Within DFT (r2SCAN), MgZnAl4O8 in No. 166 is found to have a conventional cell volume (hexagonal axes) of 1584 Å³ and a number of formula units Z of 12.
SrLaNi2As2 in No. 194 was studied in DFT (r2SCAN), where its unit-cell volume equals 253.0 Å³ and its number of formula units Z equals 2.